Computed values

Calculations on holes in Sr3SnSe4 in No. 25 with HSE06 + spin-orbit coupling yield a (S²σ/τ)_max at T = 300 K of 4.6 ×10¹⁰ W/(m K² s), a (S²σ/τ)_max at T = 600 K of 12 ×10¹⁰ W/(m K² s) and a (S²σ/τ)_max at T = 900 K of 21 ×10¹⁰ W/(m K² s). Calculations on holes in PrP5 in No. 11 with r²SCAN + spin-orbit coupling (remark: The undoped crystal's own electrons and holes change the coefficient by 10 μV/K or more up to 10¹⁸ per cm³ at 300 K, up to 10²⁰ at 600 K and up to 10²⁰ at 900 K, and the second set's often at heavier doping and lower temperature too. Those values, of which some even have their sign reversed, hang on the gap, and on giving electrons and holes the same relaxation time. r2SCAN usually makes a gap too narrow. In the DFT code and without spin-orbit coupling, HSE06 gives these bands a gap of 0.53 eV) yield a largest ratio of power factor to scattering time at 300 K with a thermopower of at least 100 μV/K in magnitude of 4.8 ×10¹⁰ W/(m K² s). Calculations on electrons in Ba4ZrN4 in P-1 with HSE06 + spin-orbit coupling yield a (S²σ/τ)_max at T = 300 K of 8.2 ×10¹⁰ W/(m K² s), a (S²σ/τ)_max at T = 600 K of 17 ×10¹⁰ W/(m K² s) and a (S²σ/τ)_max at T = 900 K of 23 ×10¹⁰ W/(m K² s). With r²SCAN + spin-orbit coupling, we obtain for holes in Cu3PSe3S in No. 8 (remark: The undoped crystal's own electrons and holes change the coefficient by 10 μV/K or more up to 10¹⁹ per cm³ at 600 K and up to 10²⁰ at 900 K, and the second set's often at heavier doping and lower temperature too. Those values, of which some even have their sign reversed, hang on the gap, and on giving electrons and holes the same relaxation time. r2SCAN usually makes a gap too narrow. HSE06 gives these bands a gap of 1.10 eV) a largest ratio of power factor to scattering time at 300 K with a thermopower of at least 100 μV/K in magnitude of 18 ×10¹⁰ W/(m K² s). Calculations on conduction-band electrons in SiTe in No. 8 with HSE06 + spin-orbit coupling yield a (S²σ/τ)_max at T = 300 K of 15 ×10¹⁰ W/(m K² s), a (S²σ/τ)_max at T = 600 K of 41 ×10¹⁰ W/(m K² s) and a (S²σ/τ)_max at T = 900 K of 66 ×10¹⁰ W/(m K² s). With HSE06 + spin-orbit coupling, we obtain for holes in BaCaSn in No. 62 a (S²σ/τ)_max at T = 300 K of 8.5 ×10¹⁰ W/(m K² s), a (S²σ/τ)_max at T = 600 K of 15 ×10¹⁰ W/(m K² s) and a (S²σ/τ)_max at T = 900 K of 22 ×10¹⁰ W/(m K² s). Calculations on holes in LuCuO2 in No. 166 with HSE06 + spin-orbit coupling yield a (S²σ/τ)_max at T = 300 K of 36 ×10¹⁰ W/(m K² s), a (S²σ/τ)_max at T = 600 K of 72 ×10¹⁰ W/(m K² s) and a (S²σ/τ)_max at T = 900 K of 98 ×10¹⁰ W/(m K² s). Calculations on holes in ZnGaAlSe4 in No. 82 with r²SCAN + spin-orbit coupling yield a (S²σ/τ)_max at T = 300 K of 13 ×10¹⁰ W/(m K² s), a (S²σ/τ)_max at T = 600 K of 38 ×10¹⁰ W/(m K² s) and a (S²σ/τ)_max at T = 900 K of 55 ×10¹⁰ W/(m K² s). With r²SCAN + spin-orbit coupling, we obtain for holes in BaZr2F10 in C2/c (remark: The holes are so heavy that they may hop rather than move in bands, which the calculation assumes) a (S²σ/τ)_max at T = 600 K of 3.3 ×10¹⁰ W/(m K² s) and a (S²σ/τ)_max at T = 900 K of 3.5 ×10¹⁰ W/(m K² s). With r²SCAN + spin-orbit coupling, we obtain for holes in Sb2Se3 in No. 11 (remark: The undoped crystal's own electrons and holes change the coefficient by 10 μV/K or more up to 10¹⁸ per cm³ at 600 K and up to 10¹⁹ at 900 K, and the second set's often at heavier doping and lower temperature too. Those values hang on the gap, and on giving electrons and holes the same relaxation time. r2SCAN usually makes a gap too narrow. HSE06 gives these bands a gap of 0.42 eV) a largest ratio of power factor to scattering time at 300 K with a thermopower of at least 100 μV/K in magnitude of 4.3 ×10¹⁰ W/(m K² s) and a largest ratio of power factor to scattering time at 600 K with a thermopower of at least 100 μV/K in magnitude of 8.8 ×10¹⁰ W/(m K² s). Calculations on holes in TeO2 in Fdd2 with r²SCAN + spin-orbit coupling yield a (S²σ/τ)_max at T = 300 K of 25 ×10¹⁰ W/(m K² s), a (S²σ/τ)_max at T = 600 K of 43 ×10¹⁰ W/(m K² s) and a (S²σ/τ)_max at T = 900 K of 53 ×10¹⁰ W/(m K² s). Calculations on electrons in PON in I212121 with r²SCAN + spin-orbit coupling yield a largest ratio of power factor to scattering time at 300 K with a thermopower of at least 100 μV/K in magnitude of 9.2 ×10¹⁰ W/(m K² s). With r²SCAN + spin-orbit coupling, we obtain for holes in MgTa2O6 in No. 150 a (S²σ/τ)_max at T = 300 K of 25 ×10¹⁰ W/(m K² s), a (S²σ/τ)_max at T = 600 K of 27 ×10¹⁰ W/(m K² s) and a (S²σ/τ)_max at T = 900 K of 25 ×10¹⁰ W/(m K² s). With HSE06 + spin-orbit coupling, we obtain for holes in BaYCuTe3 in No. 63 a (S²σ/τ)_max at T = 300 K of 3.9 ×10¹⁰ W/(m K² s), a (S²σ/τ)_max at T = 600 K of 12 ×10¹⁰ W/(m K² s) and a (S²σ/τ)_max at T = 900 K of 21 ×10¹⁰ W/(m K² s). With HSE06 + spin-orbit coupling, we obtain for holes in laurionite-type Ba(OH)Cl a (S²σ/τ)_max at T = 300 K of 20 ×10¹⁰ W/(m K² s), a (S²σ/τ)_max at T = 600 K of 30 ×10¹⁰ W/(m K² s) and a (S²σ/τ)_max at T = 900 K of 31 ×10¹⁰ W/(m K² s). Calculations on conduction-band electrons in Ba2GeSe2S2 in No. 11 with HSE06 + spin-orbit coupling yield a (S²σ/τ)_max at T = 300 K of 4.2 ×10¹⁰ W/(m K² s), a (S²σ/τ)_max at T = 600 K of 12 ×10¹⁰ W/(m K² s) and a (S²σ/τ)_max at T = 900 K of 20 ×10¹⁰ W/(m K² s). Calculations on conduction-band electrons in Zr3Pd4Bi2Sb2 in No. 121 with HSE06 + spin-orbit coupling yield a largest ratio of power factor to scattering time at 300 K with a thermopower of at least 100 μV/K in magnitude of 12 ×10¹⁰ W/(m K² s). With r²SCAN + spin-orbit coupling, we obtain for holes in Zn2GeSiAs4 in I-4 (remark: The undoped crystal's own electrons and holes change the coefficient by 10 μV/K or more up to 10¹⁸ per cm³ at 900 K, and the second set's often at heavier doping and lower temperature too. Those values hang on the gap, and on giving electrons and holes the same relaxation time. r2SCAN usually makes a gap too narrow. HSE06 gives these bands a gap of 1.34 eV) a largest ratio of power factor to scattering time at 300 K with a thermopower of at least 100 μV/K in magnitude of 7.7 ×10¹⁰ W/(m K² s) and a largest ratio of power factor to scattering time at 600 K with a thermopower of at least 100 μV/K in magnitude of 32 ×10¹⁰ W/(m K² s). Calculations on holes in BaCuScTeSe2 in No. 63 with HSE06 + spin-orbit coupling yield a (S²σ/τ)_max at T = 300 K of 3.8 ×10¹⁰ W/(m K² s), a (S²σ/τ)_max at T = 600 K of 11 ×10¹⁰ W/(m K² s) and a (S²σ/τ)_max at T = 900 K of 18 ×10¹⁰ W/(m K² s). With HSE06 + spin-orbit coupling, we obtain for holes in RhSnSbO6 in P42nm (remark: The holes are so heavy that they may hop rather than move in bands, which the calculation assumes) a (S²σ/τ)_max at T = 300 K of 14 ×10¹⁰ W/(m K² s), a (S²σ/τ)_max at T = 600 K of 17 ×10¹⁰ W/(m K² s) and a (S²σ/τ)_max at T = 900 K of 17 ×10¹⁰ W/(m K² s). Calculations on conduction-band electrons in Cu2ZnSiTe2Se2 in No. 5 with r²SCAN + spin-orbit coupling (remark: The undoped crystal's own electrons and holes change the coefficient by 10 μV/K or more up to 10¹⁸ per cm³ at 900 K, and the second set's often at heavier doping and lower temperature too. Those values hang on the gap, and on giving electrons and holes the same relaxation time. r2SCAN usually makes a gap too narrow. HSE06 gives these bands a gap of 1.24 eV) yield a (S²σ/τ)_max at T = 300 K of 4.9 ×10¹⁰ W/(m K² s), a (S²σ/τ)_max at T = 600 K of 15 ×10¹⁰ W/(m K² s) and a (S²σ/τ)_max at T = 900 K of 29 ×10¹⁰ W/(m K² s). With r²SCAN + spin-orbit coupling, we obtain for conduction-band electrons in ordered HgTe0.5Se0.25S0.25 in No. 121 (remark: The undoped crystal's own electrons and holes change the coefficient by 10 μV/K or more up to 10¹⁸ per cm³ at 300 K, up to 10¹⁹ at 600 K and up to 10¹⁹ at 900 K, and the second set's often at heavier doping and lower temperature too. Those values hang on the gap, and on giving electrons and holes the same relaxation time. r2SCAN usually makes a gap too narrow. HSE06 gives these bands no gap) a (S²σ/τ)_max at T = 300 K of 1.5 ×10¹⁰ W/(m K² s), a (S²σ/τ)_max at T = 600 K of 3.6 ×10¹⁰ W/(m K² s) and a (S²σ/τ)_max at T = 900 K of 8.9 ×10¹⁰ W/(m K² s). With r²SCAN + spin-orbit coupling, we obtain for holes in RuPSe in No. 14 (remark: The undoped crystal's own electrons and holes change the coefficient by 10 μV/K or more up to 10¹⁹ per cm³ at 600 K and up to 10²⁰ at 900 K, and the second set's often at heavier doping and lower temperature too. Those values hang on the gap, and on giving electrons and holes the same relaxation time. r2SCAN usually makes a gap too narrow. HSE06 gives these bands a gap of 0.81 eV) a largest ratio of power factor to scattering time at 600 K with a thermopower of at least 100 μV/K in magnitude of 14 ×10¹⁰ W/(m K² s). Calculations on holes in chalcopyrite ZnGeP2 with r²SCAN + spin-orbit coupling yield a (S²σ/τ)_max at T = 300 K of 15 ×10¹⁰ W/(m K² s), a (S²σ/τ)_max at T = 600 K of 43 ×10¹⁰ W/(m K² s) and a (S²σ/τ)_max at T = 900 K of 76 ×10¹⁰ W/(m K² s). Calculations on holes in BiAsS3 in Pnma with HSE06 + spin-orbit coupling yield a (S²σ/τ)_max at T = 300 K of 17 ×10¹⁰ W/(m K² s), a (S²σ/τ)_max at T = 600 K of 27 ×10¹⁰ W/(m K² s) and a (S²σ/τ)_max at T = 900 K of 33 ×10¹⁰ W/(m K² s). With HSE06 + spin-orbit coupling, we obtain for holes in BaAuTeF in P4/nmm a (S²σ/τ)_max at T = 300 K of 5.6 ×10¹⁰ W/(m K² s), a (S²σ/τ)_max at T = 600 K of 13 ×10¹⁰ W/(m K² s) and a (S²σ/τ)_max at T = 900 K of 24 ×10¹⁰ W/(m K² s). Calculations on conduction-band electrons in CaY2F8 in No. 42 with r²SCAN + spin-orbit coupling yield a (S²σ/τ)_max at T = 300 K of 3.3 ×10¹⁰ W/(m K² s), a (S²σ/τ)_max at T = 600 K of 9.0 ×10¹⁰ W/(m K² s) and a (S²σ/τ)_max at T = 900 K of 16 ×10¹⁰ W/(m K² s). With r²SCAN + spin-orbit coupling, we obtain for electrons in Hg2As3Br in C2/c a (S²σ/τ)_max at T = 300 K of 9.2 ×10¹⁰ W/(m K² s), a (S²σ/τ)_max at T = 600 K of 25 ×10¹⁰ W/(m K² s) and a (S²σ/τ)_max at T = 900 K of 40 ×10¹⁰ W/(m K² s). With r²SCAN + spin-orbit coupling, we obtain for electrons in Li2IrIn in F-43m (remark: The undoped crystal's own electrons and holes change the coefficient by 10 μV/K or more up to 10²¹ per cm³ at 300 K, up to 10²¹ at 600 K and up to 10²¹ at 900 K, and the second set's often at heavier doping and lower temperature too. Those values hang on the overlap, and on giving electrons and holes the same relaxation time. HSE06 gives these bands no gap) a (S²σ/τ)_max at T = 300 K of 1.7 ×10¹⁰ W/(m K² s), a (S²σ/τ)_max at T = 600 K of 7.0 ×10¹⁰ W/(m K² s) and a (S²σ/τ)_max at T = 900 K of 16 ×10¹⁰ W/(m K² s). Calculations on holes in zincospiroffite (Zn2Te3O8) with r²SCAN + spin-orbit coupling (remark: The holes are so heavy that they may hop rather than move in bands, which the calculation assumes) yield a (S²σ/τ)_max at T = 300 K of 14 ×10¹⁰ W/(m K² s), a (S²σ/τ)_max at T = 600 K of 17 ×10¹⁰ W/(m K² s) and a (S²σ/τ)_max at T = 900 K of 18 ×10¹⁰ W/(m K² s). With r²SCAN + spin-orbit coupling, we obtain for conduction-band electrons in Cs2PdH4 in No. 136 a (S²σ/τ)_max at T = 300 K of 8.9 ×10¹⁰ W/(m K² s), a (S²σ/τ)_max at T = 600 K of 24 ×10¹⁰ W/(m K² s) and a (S²σ/τ)_max at T = 900 K of 36 ×10¹⁰ W/(m K² s). With r²SCAN + spin-orbit coupling, we obtain for conduction-band electrons in In2(CN2)3 in No. 167 a (S²σ/τ)_max at T = 300 K of 4.7 ×10¹⁰ W/(m K² s), a (S²σ/τ)_max at T = 600 K of 13 ×10¹⁰ W/(m K² s) and a (S²σ/τ)_max at T = 900 K of 23 ×10¹⁰ W/(m K² s).